tetragonal La<sub>2</sub>NiIr<sub>4</sub>Ga<sub>3</sub> (P-4m2, #115) / DFT (r2SCAN) / V<sub>zz</sub> at the La nucleus -1.53 ×10²¹ V/m² / quadrupole asymmetry parameter for lanthanum 0.70 / magnitude of the La quadrupole coupling constant 7.60 MHz / max. NQR freq. (La) 1.55 MHz / V<sub>zz</sub> at the Ni nucleus 4.08 ×10²¹ V/m² / quadrupole asymmetry parameter for nickel 0.00
trigonal Sr<sub>3</sub>Mg<sub>2</sub>In (P-3m1, #164) / DFT (r2SCAN) / V<sub>zz</sub> at the In nucleus 0.11 ×10²¹ V/m² / quadrupole asymmetry parameter for indium 0.00 / magnitude of the In quadrupole coupling constant 2.06 MHz / max. NQR freq. (In) 0.344 MHz
Cs2CoSiO4 (Cmc21) / r²SCAN+U / V<sub>zz</sub> at the Co nucleus 5.14 ×10²¹ V/m² / quadrupole asymmetry parameter for cobalt 0.35 / magnitude of the Co quadrupole coupling constant 52.2 MHz / max. NQR freq. (Co) 11.1 MHz / V<sub>zz</sub> at the Si nucleus 1.04 ×10²¹ V/m² / quadrupole asymmetry parameter for silicon 0.39
tetragonal Au<sub>5</sub>Zn<sub>4</sub>In (P4/mmm, #123) / DFT (r2SCAN) / V<sub>zz</sub> at the In nucleus -2.02 ×10²¹ V/m² / quadrupole asymmetry parameter for indium 0.00 / magnitude of the In quadrupole coupling constant 37.7 MHz / max. NQR freq. (In) 6.28 MHz
orthorhombic NdNiGa (Pnma, #62) / DFT (r2SCAN) / V<sub>zz</sub> at the Ni nucleus 1.59 ×10²¹ V/m² / quadrupole asymmetry parameter for nickel 0.23 / magnitude of the Ni quadrupole coupling constant 6.21 MHz / max. NQR freq. (Ni) 3.13 MHz / V<sub>zz</sub> at the Ga nucleus -4.02 ×10²¹ V/m² / quadrupole asymmetry parameter for gallium 0.78
orthorhombic Sr<sub>3</sub>Mg<sub>9</sub>Ag<sub>2</sub> (Immm, #71) / DFT (r2SCAN) / V<sub>zz</sub> at the Ag nucleus -4.69 ×10²¹ V/m² / quadrupole asymmetry parameter for silver 0.82
SrAg2ScF8 (P-1) / DFT (r2SCAN) / V<sub>zz</sub> at the Ag nucleus -10.7 ×10²¹ V/m² / quadrupole asymmetry parameter for silver 0.64 / V<sub>zz</sub> at the Sr nucleus 4.52 ×10²¹ V/m² / quadrupole asymmetry parameter for strontium 0.92 / magnitude of the Sr quadrupole coupling constant 33.3 MHz / max. NQR freq. (Sr) 5.15 MHz
rhombohedral ZnCr<sub>2</sub>TiO<sub>6</sub> (R3, #146) / r²SCAN+U / V<sub>zz</sub> at the Zn nucleus 6.54 ×10²¹ V/m² / quadrupole asymmetry parameter for zinc 0.00 / magnitude of the Zn quadrupole coupling constant 19.3 MHz / max. NQR freq. (Zn) 5.79 MHz / V<sub>zz</sub> at the Ti nucleus 3.55 ×10²¹ V/m² / quadrupole asymmetry parameter for titanium 0.00
Ta2Pd9Au (P4/mmm) / DFT (r2SCAN) / V<sub>zz</sub> at the Ta nucleus -0.92 ×10²¹ V/m² / quadrupole asymmetry parameter for tantalum 0.00 / magnitude of the Ta quadrupole coupling constant 70.6 MHz / max. NQR freq. (Ta) 15.1 MHz
orthorhombic C<sub>10</sub>H<sub>10</sub>AgBF<sub>4</sub>N<sub>4</sub>S (P2<sub>1</sub>2<sub>1</sub>2, #18) / r²SCAN+rVV10 / V<sub>zz</sub> at the Ag nucleus -1.51 ×10²¹ V/m² / quadrupole asymmetry parameter for silver 0.27 / V<sub>zz</sub> at the B nucleus -0.028 ×10²¹ V/m² / quadrupole asymmetry parameter for boron 0.89 / magnitude of the B quadrupole coupling constant 0.028 MHz / max. NQR freq. (B) 0.015 MHz
trigonal TlAgMnBr<sub>6</sub> (P312, #149) / r²SCAN+U+rVV10 / V<sub>zz</sub> at the Tl nucleus 0.37 ×10²¹ V/m² / quadrupole asymmetry parameter for thallium 0.06 / V<sub>zz</sub> at the Ag nucleus -0.77 ×10²¹ V/m² / quadrupole asymmetry parameter for silver 0.02 / V<sub>zz</sub> at the Mn nucleus -0.47 ×10²¹ V/m² / quadrupole asymmetry parameter for manganese 0.04
monoclinic Au<sub>3</sub>Sb<sub>2</sub>F<sub>18</sub> (P2<sub>1</sub>/c, #14) / r²SCAN+rVV10 / V<sub>zz</sub> at the Sb nucleus 13.3 ×10²¹ V/m² / quadrupole asymmetry parameter for antimony 0.20 / magnitude of the Sb quadrupole coupling constant 175 MHz / max. NQR freq. (Sb) 52.2 MHz
tetragonal ScMnIn<sub>5</sub> (P4/mmm, #123) / DFT (r2SCAN) / V<sub>zz</sub> at the Sc nucleus -1.22 ×10²¹ V/m² / quadrupole asymmetry parameter for scandium 0.00 / magnitude of the Sc quadrupole coupling constant 6.47 MHz / max. NQR freq. (Sc) 1.39 MHz / V<sub>zz</sub> at the Mn nucleus 0.54 ×10²¹ V/m² / quadrupole asymmetry parameter for manganese 0.00
triclinic YbPt(CO<sub>3</sub>)<sub>2</sub> (P-1, #2) / DFT (r2SCAN) / V<sub>zz</sub> at the C nucleus 2.62 ×10²¹ V/m² / quadrupole asymmetry parameter for carbon 0.29
MgCo4Ga11 (P2/m) / DFT (r2SCAN) / V<sub>zz</sub> at the Mg nucleus -3.98 ×10²¹ V/m² / quadrupole asymmetry parameter for magnesium 0.02 / magnitude of the Mg quadrupole coupling constant 19.1 MHz / max. NQR freq. (Mg) 5.74 MHz
SrRuSb2 (P4/nmm) / r²SCAN+rVV10 / V<sub>zz</sub> at the Sr nucleus -3.71 ×10²¹ V/m² / quadrupole asymmetry parameter for strontium 0.00 / magnitude of the Sr quadrupole coupling constant 27.4 MHz / max. NQR freq. (Sr) 4.56 MHz / V<sub>zz</sub> at the Ru nucleus 2.75 ×10²¹ V/m² / quadrupole asymmetry parameter for ruthenium 0.00
LaTeF (P63/mmc) / DFT (r2SCAN) / V<sub>zz</sub> at the F nucleus -5.57 ×10²¹ V/m² / quadrupole asymmetry parameter for fluorine 0.00
orthorhombic La<sub>2</sub>GeB<sub>2</sub>O<sub>8</sub> (Pbcn, #60) / DFT (r2SCAN) / V<sub>zz</sub> at the La nucleus 17.4 ×10²¹ V/m² / quadrupole asymmetry parameter for lanthanum 0.52 / magnitude of the La quadrupole coupling constant 86.6 MHz / max. NQR freq. (La) 18.0 MHz / V<sub>zz</sub> at the Ge nucleus -5.33 ×10²¹ V/m² / quadrupole asymmetry parameter for germanium 0.02
orthorhombic Ba<sub>2</sub>AgSb (Amm2, #38) / r²SCAN+rVV10 / V<sub>zz</sub> at the Ag nucleus 12.8 ×10²¹ V/m² / quadrupole asymmetry parameter for silver 0.18 / V<sub>zz</sub> at the Sb nucleus -12.5 ×10²¹ V/m² / magnitude of the Sb quadrupole coupling constant 164 MHz / max. NQR freq. (Sb) 49.0 MHz
tetragonal Ca<sub>3</sub>Ag<sub>2</sub>Au (P4/mmm, #123) / DFT (r2SCAN) / V<sub>zz</sub> at the Ag nucleus -0.28 ×10²¹ V/m² / quadrupole asymmetry parameter for silver 0.00
BaFe2Se4 (I4/m) / DFT (r2SCAN) / V<sub>zz</sub> at the Se nucleus -10.4 ×10²¹ V/m² / quadrupole asymmetry parameter for selenium 0.24
CaMg30CoO32 (P4/mmm) / r²SCAN+U / V<sub>zz</sub> at the Ca nucleus 0.05 ×10²¹ V/m² / quadrupole asymmetry parameter for calcium 0.06 / magnitude of the Ca quadrupole coupling constant 0.050 MHz / max. NQR freq. (Ca) 0.011 MHz / V<sub>zz</sub> at the Co nucleus 10.7 ×10²¹ V/m² / quadrupole asymmetry parameter for cobalt 0.08
tetragonal RhPd<sub>2</sub>Zn<sub>5</sub> (I4/mmm, #139) / DFT (r2SCAN) / V<sub>zz</sub> at the Rh nucleus -2.81 ×10²¹ V/m² / quadrupole asymmetry parameter for rhodium 0.00 / V<sub>zz</sub> at the Pd nucleus 7.71 ×10²¹ V/m² / quadrupole asymmetry parameter for palladium 0.00 / magnitude of the Pd quadrupole coupling constant 123 MHz / max. NQR freq. (Pd) 36.9 MHz
orthorhombic Sc<sub>3</sub>ZrAs<sub>4</sub> (Cmmm, #65) / DFT (r2SCAN) / V<sub>zz</sub> at the Zr nucleus 0.77 ×10²¹ V/m² / quadrupole asymmetry parameter for zirconium 0.34 / magnitude of the Zr quadrupole coupling constant 3.29 MHz / max. NQR freq. (Zr) 0.964 MHz
tetragonal LaAg<sub>2</sub>Zn<sub>4</sub> (I4/mmm, #139) / DFT (r2SCAN) / V<sub>zz</sub> at the Zn nucleus 2.48 ×10²¹ V/m² / quadrupole asymmetry parameter for zinc 0.90 / magnitude of the Zn quadrupole coupling constant 7.32 MHz / max. NQR freq. (Zn) 1.97 MHz
monoclinic Bi<sub>2</sub>In<sub>3</sub>O<sub>8</sub> (C2/m, #12) / DFT (r2SCAN) / V<sub>zz</sub> at the Bi nucleus -8.49 ×10²¹ V/m² / quadrupole asymmetry parameter for bismuth 0.39 / magnitude of the Bi quadrupole coupling constant 86.6 MHz / max. NQR freq. (Bi) 14.2 MHz
Sr2PtAgN (P4/mmm) / DFT (r2SCAN) / V<sub>zz</sub> at the Sr nucleus -9.87 ×10²¹ V/m² / quadrupole asymmetry parameter for strontium 0.12 / magnitude of the Sr quadrupole coupling constant 72.8 MHz / max. NQR freq. (Sr) 12.1 MHz / V<sub>zz</sub> at the Ag nucleus -5.41 ×10²¹ V/m² / quadrupole asymmetry parameter for silver 0.00
monoclinic Ba<sub>6</sub>Rh<sub>2</sub>Cu (C2/m, #12) / r²SCAN+rVV10 / V<sub>zz</sub> at the Rh nucleus -2.52 ×10²¹ V/m² / quadrupole asymmetry parameter for rhodium 0.55 / V<sub>zz</sub> at the Cu nucleus -1.81 ×10²¹ V/m² / quadrupole asymmetry parameter for copper 0.82 / magnitude of the Cu quadrupole coupling constant 9.65 MHz / max. NQR freq. (Cu) 5.34 MHz
triclinic C<sub>7</sub>H<sub>7</sub>NO<sub>6</sub>Sr (P-1, #2) / r²SCAN+rVV10 / V<sub>zz</sub> at the Sr nucleus -3.07 ×10²¹ V/m² / quadrupole asymmetry parameter for strontium 0.68 / magnitude of the Sr quadrupole coupling constant 22.6 MHz / max. NQR freq. (Sr) 3.63 MHz / V<sub>zz</sub> at the N nucleus -9.16 ×10²¹ V/m² / quadrupole asymmetry parameter for nitrogen 0.27
orthorhombic La<sub>2</sub>IrIn (Cmcm, #63) / DFT (r2SCAN) / V<sub>zz</sub> at the La nucleus -6.78 ×10²¹ V/m² / quadrupole asymmetry parameter for lanthanum 0.87 / magnitude of the La quadrupole coupling constant 33.7 MHz / max. NQR freq. (La) 6.65 MHz / V<sub>zz</sub> at the In nucleus -15.8 ×10²¹ V/m² / quadrupole asymmetry parameter for indium 0.25
orthorhombic BaCaZn<sub>4</sub> (Immm, #71) / DFT (r2SCAN) / V<sub>zz</sub> at the Ba nucleus -6.81 ×10²¹ V/m² / quadrupole asymmetry parameter for barium 0.14 / magnitude of the Ba quadrupole coupling constant 38.9 MHz / max. NQR freq. (Ba) 19.5 MHz / V<sub>zz</sub> at the Ca nucleus 0.82 ×10²¹ V/m² / quadrupole asymmetry parameter for calcium 0.97
triclinic C<sub>13</sub>H<sub>11</sub>FeNO (P-1, #2) / r²SCAN+rVV10 / V<sub>zz</sub> at the O nucleus -17.6 ×10²¹ V/m² / quadrupole asymmetry parameter for oxygen 0.18 / magnitude of the O quadrupole coupling constant 10.9 MHz / max. NQR freq. (O) 3.24 MHz